Calculated properties

Ta$_3$V$_4$ (I4/mmm) was studied in r²SCAN, where its DOS near E$_F$ (about ±0.2 eV) equals 1.546 states/eV per atom, its VRH shear modulus G equals 43.29 GPa, its Hill Young's modulus E$_H$ equals 121.0 GPa, its C$_{11}$ equals 277.3 GPa, its C$_{12}$ equals 155.2 GPa and its C$_{13}$ equals 154.6 GPa.

Within r²SCAN, TaRhIrPt (Pmmm) is found to have a N(E$_F$) with SOC of 0.62 per eV per atom and a cohesive energy with SOC of 6.79 eV per atom.

Within Boltzmann equation in PET-MAD, on a structure that the potential relaxed and DFT didn't, Rb$_2$Hf$_6$O$_{13}$ (C2/m) (temperature: 300) is found to have an average lattice thermal conductivity at room temperature from the Boltzmann transport equation with a machine-learned potential of 2.76 W m⁻¹ K⁻¹, a mean relative phonon linewidth at room temperature (BTE, machine-learning potential) of 2.12 % and a proportion of lattice thermal conductivity due to interband phonon tunnelling at room temperature (Boltzmann transport, machine-learned interatomic potential) of 11.67 %.

SrRu$_2$Ga$_5$ (Immm) (+3% [010]/[100] shear strain) was studied in PBEsol, where its DOS near E$_F$ (about ±0.2 eV) equals 0.498 states/eV per atom, its strain energy equals 2.450 meV atom⁻¹ and its σ$_{shear}$ equals 1.424 GPa.

Within SevenNet-0 (machine-learned potential), Ti$_2$TaNbCo$_{12}$ (P4/mmm) (under uniaxial strain of -1.6% in the [100] direction) is found to have a strain energy of 0.762 meV atom⁻¹ and a uniaxial stress (tension positive) of -1.243 GPa.

Within PBEsol, a neutral P-on-Sb antisite (site 1 of 2) in Al5P2Sb3 (Imm2) (30-atom cell) is found to have a computed maximum gap around the Fermi energy of 0.456 eV and a computed E$_{gap}$ (HOMO-LUMO) of 0.456 eV.

Within HSE06, Na$_5$Gd$_4$Si$_4$O$_{16}$F (I$\bar{4}$) is found to have a computed direct band gap of 6.55 eV.

Within r²SCAN, Au4Ge2Bi3 (P-1) is found to have a volume-normalised absorption cross-section of a small spherical particle in water over 400–700 nm of 9.9 μm²/μm³ and a volume-normalised absorption cross-section of a small spherical particle in water over 700–1350 nm of 2.8 μm²/μm³.